First-principles data

formula & symmetry & theory & unit cell volume [Å³] & number of atoms in the cell \\
\hline
CoNi4Zn & P4/mmm & r²SCAN & 65.22 & 6 \\